Simulation summary

Within r2SCAN, ZrCoRuSn (F4̄3m, #216) is found to have a convex hull distance ΔE_hull of 64 meV atom⁻¹, an atomisation energy per atom of 5.46 eV/atom, a density of states at the Fermi level of 0.34 per eV per atom, an unrenormalized Sommerfeld coefficient γ_0 of 3.20 mJ/(mol K²), a calculated density of 9.47 g/cc and a spin-orbit-corrected formation energy per atom of -0.460 eV/atom. SrPt₂Si₂ (P4/nmm, #129) was studied in r2SCAN, where its convex hull distance ΔE_hull equals 29 meV atom⁻¹, its atomisation energy per atom equals 5.47 eV/atom, its density of states at the Fermi level equals 0.41 per eV per atom, its unrenormalized Sommerfeld coefficient γ_0 equals 4.85 mJ/(mol K²), its calculated density equals 9.68 g/cc and its spin-orbit-corrected formation energy per atom equals -0.961 eV/atom. SnSb₇ (Pm, #6) was studied in r2SCAN+rVV10, where its convex hull distance ΔE_hull equals 7 meV atom⁻¹, its atomisation energy per atom equals 2.88 eV/atom, its density of states at the Fermi level equals 0.26 per eV per atom, its unrenormalized Sommerfeld coefficient γ_0 equals 4.80 mJ/(mol K²), its calculated density equals 6.62 g/cc and its spin-orbit-corrected formation energy per atom equals 0.005 eV/atom. Within r2SCAN, BaAuZn₂Ga (I4mm, #107) is found to have a convex hull distance ΔE_hull of 37 meV atom⁻¹, an atomisation energy per atom of 2.71 eV/atom, a density of states at the Fermi level of 0.52 per eV per atom, an unrenormalized Sommerfeld coefficient γ_0 of 6.10 mJ/(mol K²), a calculated density of 7.99 g/cc and a spin-orbit-corrected formation energy per atom of -0.470 eV/atom. Within r2SCAN, Zr₄Bi₂AsP (P3̄m1, #164) is found to have a convex hull distance ΔE_hull of 2 meV atom⁻¹, an atomisation energy per atom of 5.24 eV/atom, a density of states at the Fermi level of 0.28 per eV per atom, an unrenormalized Sommerfeld coefficient γ_0 of 5.20 mJ/(mol K²), a calculated density of 8.18 g/cc and a spin-orbit-corrected formation energy per atom of -1.031 eV/atom. Ba₅Au₂ (C2/c, #15) was studied in r2SCAN, where its convex hull distance ΔE_hull equals 9 meV atom⁻¹, its atomisation energy per atom equals 2.91 eV/atom, its density of states at the Fermi level equals 1.03 per eV per atom, its unrenormalized Sommerfeld coefficient γ_0 equals 17.01 mJ/(mol K²), its calculated density equals 5.63 g/cc and its spin-orbit-corrected formation energy per atom equals -0.483 eV/atom. Ba2LaMg9 (R-3m) was studied in r2SCAN, where its convex hull distance ΔE_hull equals 50 meV atom⁻¹, its atomisation energy per atom equals 2.01 eV/atom, its density of states at the Fermi level equals 0.81 per eV per atom, its unrenormalized Sommerfeld coefficient γ_0 equals 22.9 mJ/(mol K²) and its calculated density equals 2.91 g/cc. ScFeAl (Amm2, #38) was studied in r2SCAN, where its convex hull distance ΔE_hull equals 1 meV atom⁻¹, its atomisation energy per atom equals 4.46 eV/atom, its density of states at the Fermi level equals 0.40 per eV per atom, its unrenormalized Sommerfeld coefficient γ_0 equals 2.82 mJ/(mol K²) and its calculated density equals 4.36 g/cc. Within r2SCAN, La₅YAu₆ (Immm, #71) is found to have a convex hull distance ΔE_hull of 64 meV atom⁻¹, an atomisation energy per atom of 4.54 eV/atom, a density of states at the Fermi level of 0.72 per eV per atom, an unrenormalized Sommerfeld coefficient γ_0 of 20.3 mJ/(mol K²), a calculated density of 10.41 g/cc and a spin-orbit-corrected formation energy per atom of -0.866 eV/atom. K2PaIrO6 (Fm-3m) was studied in r2SCAN, where its convex hull distance ΔE_hull equals 14 meV atom⁻¹, its atomisation energy per atom equals 5.51 eV/atom, its density of states at the Fermi level equals 0.33 per eV per atom, its unrenormalized Sommerfeld coefficient γ_0 equals 7.8 mJ/(mol K²), its calculated density equals 7.08 g/cc and its spin-orbit-corrected formation energy per atom equals -2.316 eV/atom. Within r2SCAN, PuHS (P-6m2) is found to have a convex hull distance ΔE_hull of 14 meV atom⁻¹, an atomisation energy per atom of 4.39 eV/atom, a density of states at the Fermi level of 0.17 per eV per atom, an unrenormalized Sommerfeld coefficient γ_0 of 1.23 mJ/(mol K²), a calculated density of 9.47 g/cc and a spin-orbit-corrected formation energy per atom of -1.542 eV/atom. Ca₃Mg₃Zn₂ (P6̄2m, #189) was studied in r2SCAN, where its convex hull distance ΔE_hull equals 76 meV atom⁻¹, its atomisation energy per atom equals 1.91 eV/atom, its density of states at the Fermi level equals 0.70 per eV per atom, its unrenormalized Sommerfeld coefficient γ_0 equals 13.20 mJ/(mol K²) and its calculated density equals 2.50 g/cc. Hf₂Co₅GaB₂ (P4/mbm, #127) was studied in r2SCAN, where its convex hull distance ΔE_hull equals 2 meV atom⁻¹, its atomisation energy per atom equals 5.66 eV/atom, its density of states at the Fermi level equals 0.35 per eV per atom, its unrenormalized Sommerfeld coefficient γ_0 equals 8.1 mJ/(mol K²), its calculated density equals 10.96 g/cc and its spin-orbit-corrected formation energy per atom equals -0.505 eV/atom. Y₂Rh₅AgGe₂ (P4/mbm, #127) was studied in r2SCAN, where its convex hull distance ΔE_hull equals 67 meV atom⁻¹, its atomisation energy per atom equals 5.31 eV/atom, its density of states at the Fermi level equals 0.42 per eV per atom, its unrenormalized Sommerfeld coefficient γ_0 equals 9.9 mJ/(mol K²) and its calculated density equals 9.30 g/cc. Within r2SCAN, LaNiRhSnAs (P4/nmm, #129) is found to have a convex hull distance ΔE_hull of 63 meV atom⁻¹, an atomisation energy per atom of 4.90 eV/atom, a density of states at the Fermi level of 0.57 per eV per atom, an unrenormalized Sommerfeld coefficient γ_0 of 6.70 mJ/(mol K²), a calculated density of 8.48 g/cc and a spin-orbit-corrected formation energy per atom of -0.866 eV/atom. La₄RuAg (F4̄3m, #216) was studied in r2SCAN, where its convex hull distance ΔE_hull equals 19 meV atom⁻¹, its atomisation energy per atom equals 4.41 eV/atom, its density of states at the Fermi level equals 0.92 per eV per atom, its unrenormalized Sommerfeld coefficient γ_0 equals 13.08 mJ/(mol K²) and its calculated density equals 7.28 g/cc. Within r2SCAN, Ni5Pt2 (C2/m) is found to have a convex hull distance ΔE_hull of 17 meV atom⁻¹, an atomisation energy per atom of 5.02 eV/atom, a density of states at the Fermi level of 1.06 per eV per atom, an unrenormalized Sommerfeld coefficient γ_0 of 17.57 mJ/(mol K²), a calculated density of 13.45 g/cc and a spin-orbit-corrected formation energy per atom of -0.076 eV/atom. Within r2SCAN, La₆RhIr (P3̄1c, #163) is found to have a convex hull distance ΔE_hull of 61 meV atom⁻¹, an atomisation energy per atom of 4.96 eV/atom, a density of states at the Fermi level of 1.19 per eV per atom, an unrenormalized Sommerfeld coefficient γ_0 of 22.32 mJ/(mol K²), a calculated density of 6.61 g/cc and a spin-orbit-corrected formation energy per atom of -0.436 eV/atom. Within r2SCAN, Mn₂Pd₈Pt (C2/m, #12) is found to have a convex hull distance ΔE_hull of 35 meV atom⁻¹, an atomisation energy per atom of 4.35 eV/atom, a density of states at the Fermi level of 0.94 per eV per atom, an unrenormalized Sommerfeld coefficient γ_0 of 24.3 mJ/(mol K²), a calculated density of 11.72 g/cc and a spin-orbit-corrected formation energy per atom of -0.263 eV/atom. Within r2SCAN, Pd8AuAl2 (Immm) is found to have a convex hull distance ΔE_hull of 31 meV atom⁻¹, an atomisation energy per atom of 4.42 eV/atom, a density of states at the Fermi level of 0.38 per eV per atom, an unrenormalized Sommerfeld coefficient γ_0 of 9.8 mJ/(mol K²), a calculated density of 10.92 g/cc and a spin-orbit-corrected formation energy per atom of -0.471 eV/atom. Within r2SCAN+rVV10, Cs₃Ag₂CdCl₉ (P3̄m1, #164) is found to have a convex hull distance ΔE_hull of 19 meV atom⁻¹, an atomisation energy per atom of 3.00 eV/atom, a density of states at the Fermi level of 0.23 per eV per atom, an unrenormalized Sommerfeld coefficient γ_0 of 8.1 mJ/(mol K²) and a calculated density of 4.26 g/cc. MgHf2S4 (C2/m) was studied in r2SCAN, where its convex hull distance ΔE_hull equals 62 meV atom⁻¹, its atomisation energy per atom equals 5.43 eV/atom, its density of states at the Fermi level equals 0.36 per eV per atom, its unrenormalized Sommerfeld coefficient γ_0 equals 5.88 mJ/(mol K²), its calculated density equals 6.14 g/cc and its spin-orbit-corrected formation energy per atom equals -1.675 eV/atom. YAlSi (P-6m2) was studied in r2SCAN, where its convex hull distance ΔE_hull equals 7 meV atom⁻¹, its atomisation energy per atom equals 4.79 eV/atom, its density of states at the Fermi level equals 0.12 per eV per atom, its unrenormalized Sommerfeld coefficient γ_0 equals 0.87 mJ/(mol K²) and its calculated density equals 3.97 g/cc. Rb₃CaCe₃S₈ (R3̄m, #166) was studied in r2SCAN+rVV10, where its convex hull distance ΔE_hull equals 48 meV atom⁻¹, its atomisation energy per atom equals 4.84 eV/atom, its density of states at the Fermi level equals 0.93 per eV per atom, its unrenormalized Sommerfeld coefficient γ_0 equals 33.0 mJ/(mol K²) and its calculated density equals 3.61 g/cc. Ba3SrAg4 (Pm) was studied in r2SCAN, where its convex hull distance ΔE_hull equals 4 meV atom⁻¹, its atomisation energy per atom equals 2.69 eV/atom, its density of states at the Fermi level equals 0.66 per eV per atom, its unrenormalized Sommerfeld coefficient γ_0 equals 12.48 mJ/(mol K²) and its calculated density equals 5.52 g/cc. CaLa₅Ir₄ (C2/m, #12) was studied in r2SCAN, where its convex hull distance ΔE_hull equals 36 meV atom⁻¹, its atomisation energy per atom equals 5.69 eV/atom, its density of states at the Fermi level equals 0.46 per eV per atom, its unrenormalized Sommerfeld coefficient γ_0 equals 10.7 mJ/(mol K²), its calculated density equals 9.34 g/cc and its spin-orbit-corrected formation energy per atom equals -0.634 eV/atom. Within r2SCAN, Fe3Pd4Pt (Pmma) is found to have a convex hull distance ΔE_hull of 58 meV atom⁻¹, an atomisation energy per atom of 4.66 eV/atom, a density of states at the Fermi level of 0.43 per eV per atom, an unrenormalized Sommerfeld coefficient γ_0 of 8.08 mJ/(mol K²), a calculated density of 11.58 g/cc and a spin-orbit-corrected formation energy per atom of -0.142 eV/atom. Within r2SCAN, Au₆InSn (I4/mmm, #139) is found to have a convex hull distance ΔE_hull of 37 meV atom⁻¹, an atomisation energy per atom of 3.34 eV/atom, a density of states at the Fermi level of 0.31 per eV per atom, an unrenormalized Sommerfeld coefficient γ_0 of 5.92 mJ/(mol K²), a calculated density of 15.3 g/cc and a spin-orbit-corrected formation energy per atom of -0.062 eV/atom. LaMgRh₄ (F4̄3m, #216) was studied in r2SCAN, where its convex hull distance ΔE_hull equals 66 meV atom⁻¹, its atomisation energy per atom equals 5.03 eV/atom, its density of states at the Fermi level equals 0.80 per eV per atom, its unrenormalized Sommerfeld coefficient γ_0 equals 11.28 mJ/(mol K²) and its calculated density equals 9.06 g/cc. Within r2SCAN, Sr₂MgPt₇P₃ (I4̄m2, #119) is found to have a convex hull distance ΔE_hull of 0.0 meV atom⁻¹, an atomisation energy per atom of 5.23 eV/atom, a density of states at the Fermi level of 0.39 per eV per atom, an unrenormalized Sommerfeld coefficient γ_0 of 12.0 mJ/(mol K²), a calculated density of 12.11 g/cc and a spin-orbit-corrected formation energy per atom of -0.949 eV/atom. SrRh₃Ga₂ (P6/mmm, #191) was studied in r2SCAN, where its convex hull distance ΔE_hull equals 0.0 meV atom⁻¹, its atomisation energy per atom equals 4.67 eV/atom, its density of states at the Fermi level equals 0.44 per eV per atom, its unrenormalized Sommerfeld coefficient γ_0 equals 6.18 mJ/(mol K²) and its calculated density equals 8.40 g/cc. Sc₅Sb₄Te (Immm, #71) was studied in r2SCAN+rVV10, where its convex hull distance ΔE_hull equals 5 meV atom⁻¹, its atomisation energy per atom equals 4.67 eV/atom, its density of states at the Fermi level equals 0.25 per eV per atom, its unrenormalized Sommerfeld coefficient γ_0 equals 6.0 mJ/(mol K²), its calculated density equals 5.55 g/cc and its spin-orbit-corrected formation energy per atom equals -1.193 eV/atom.